First-principles data

Formula	Space group	Functional	Result
CaPbF6	P42/m	r²SCAN+rVV10	volume of the unit cell 205.1 Å³; number of atoms in the cell 16
Hf2Zr2MoWIr2	P-4m2, tetragonal	HSE06	volume of the unit cell 141.0 Å³; number of formula units Z 1
Li2PtH6	Fm-3m	r2SCAN	volume of the unit cell (Z = 4) 299.5 Å³; volume per atom 8.320 Å³
NbMo3Se2Te6	P3m1, trigonal	rev-vdW-DF2	volume of the unit cell (Z = 1) 295.8 Å³
La2Ni3MnGe4	P-4m2, tetragonal	r2SCAN	volume of the unit cell (10 atoms) 176.9 Å³
Er2Eu3Ga3	P63/mcm, hexagonal	PBE+U	volume of the unit cell 469.4 Å³; number of formula units Z 2
SnTe2 (tin ditelluride)	P-3m1, trigonal	LDA	volume of the unit cell 87.83 Å³; number of atoms in the cell 3
BeAg2GeO4	I-4, tetragonal	HSE06	volume of the unit cell (Z = 2) 189.8 Å³
ScHf2ZrC2N2	R3m, rhombohedral	r2SCAN	volume of the unit cell (hexagonal axes, 24 atoms) 291.4 Å³
YMn2Pd9	P4/mmm, tetragonal	r2SCAN	volume of the unit cell 187.7 Å³; number of atoms in the cell 12; volume per atom 15.64 Å³
MgTiRhAl	F-43m, cubic	optB88-vdW	volume of the unit cell 247.4 Å³; number of formula units Z 4; volume per atom 15.46 Å³
L21 Fe2CrAl	-	r2SCAN	volume of the unit cell 192.8 Å³; number of atoms in the cell 16
Mg2CdS3	Cc, monoclinic	PBEsol	volume of the unit cell 557.4 Å³; number of formula units Z 4
TiNBr (titanium nitride bromide)	R-3m, rhombohedral	optB88-vdW	volume of the unit cell (hexagonal axes) 296.1 Å³; number of atoms in the cell 18
Hf4PdCu	Cmmm, orthorhombic	r2SCAN	volume of the unit cell 227.6 Å³; number of formula units Z 2
FeCoSn4	I422	PBEsol	volume of the unit cell 214.8 Å³; number of formula units Z 2; volume per atom 17.90 Å³